Formula & Symmetry & System & Method & Remark & Result \\
\hline
AsNdORu & P4/nmm, No. 129 & holes in the valence band & HSE06 hybrid DFT & - & Seebeck coefficient at 600 K (doping 1e+18 per cm³) 2 μV/K; Seebeck coefficient at 600 K (doping 1e+19 per cm³) 2 μV/K; Seebeck coefficient at 600 K (doping 1e+20 per cm³) 2 μV/K; Seebeck coefficient at 600 K (doping 1e+21 per cm³) 1 μV/K \\
InPd$_2$Ti(10$\bar{1}$0) surface & P6$_3$/mmc, No. 194 & film 11.4 angstroms in thickness & DFT-LDA & - & work function 4.66 eV \\
L12 MnNi$_3$ & - & - & r2SCAN meta-GGA & - & mean linear thermal expansion (1000 K) 12.4 ppm/K; mean linear thermal expansion (1300 K) 12.5 ppm/K \\
As$_3$AuCa$_2$Cu$_4$ & P$\bar{4}$m2, No. 115 & (001) plane strained biaxially by +2.4% & PET-OMAD-S (machine-learned potential) & - & volume 17.6 Å³ per atom \\
Fe6Pd5Pt & Immm & - & r2SCAN meta-GGA & - & states at the Fermi level per eV per atom of its element (Fe 3d) 0.79; states at the Fermi level per eV per atom of its element (Pd 4d) 0.17; states at the Fermi level per eV per atom of its element (Pt 5d) 0.18 \\
M-type hexaferrite LaFe$_{12}$O$_{19}$ & - & - & r2SCAN+U & - & electron density of states mass 2.2 m_e; effective density of conduction states at 300 K 7.9e+19 per cm³; distance to the next conduction band of its spin 0.00 eV; distance to the conduction bottom of the other spin 0.53 eV; hole mass 14 m_e; hole density of states mass 8.5 m_e \\
orthorhombic perovskite GaO$_3$Y & - & H at an interstitial site & DD-RSH-CAM & - & transition level above valence band (+1/-1) 5.71 eV; transition level below conduction band (+1/-1) 1.30 eV \\
O$_7$Ru$_2$Tl$_2$ pyrochlore & - & - & r2SCAN meta-GGA & the magnetic order is undecided & largest atomic moment 1.11 μB; magnetisation 0.00 T \\
Ga3PAs2 & Pm & neutral As vacancy (site 1 of 4), 24-atom cell, from the pure elements & r2SCAN meta-GGA & - & formation energy 3.48 eV \\
CuPdV & P4/nmm, No. 129 & - & r2SCAN meta-GGA & - & colour CIELAB (L*) 83; colour CIELAB (a*) -3; colour CIELAB (b*) 3; colour CIELAB (C*) 4 \\
Ba$_2$CaOSb$_2$Sr & Immm, No. 71 & - & r2SCAN with spin–orbit coupling & The undoped crystal's own electrons and holes change the coefficient by 10 μV/K or more up to 10¹⁹ per cm³ at 900 K, and the second set's often at heavier doping and lower temperature too. Those values hang on the gap, and on giving electrons and holes the same relaxation time. r2SCAN usually makes a gap too narrow. HSE06 gives these bands a gap of 0.76 eV & undoped Seebeck coefficient (c, 300 K) -520 μV/K; undoped Seebeck coefficient (c, 600 K) -411 μV/K; undoped Seebeck coefficient (c, 900 K) -333 μV/K \\
AuNb$_2$Se$_6$ & C2/m, No. 12 & - & r2SCAN+rVV10 & - & field gradient Vzz (Nb) 5.06 ×10²¹ V/m²; field gradient's asymmetry (Nb) 0.60; quadrupole coupling size (Nb) 39.2 MHz; highest NQR line (Nb) 6.33 MHz \\
K2CuH2F8 & P21/c & - & HSE06 hybrid DFT & - & theoretical band gap 2.59 eV \\
Eu$_2$I$_2$O & Ibam, No. 72 & - & HSE06 hybrid DFT & - & theoretical least direct gap 1.60 eV \\
P4/nmm Ba2OTe(001) on I-42d CuBSe2(110) & - & - & r2SCAN+rVV10 with HSE06 band edges & - & valence offset (film less substrate) 0.640 eV; conduction offset (film less substrate) 0.711 eV \\
BaErF$_5$ & C2/c, No. 15 & - & r2SCAN shifted to the HSE06 gap & - & refractive index at long wavelengths 1.54; electronic permittivity 2.38; refractive index at 589 nm 1.55; birefringence at long wavelengths 0.016; birefringence at 589 nm 0.017; Abbe number 100 \\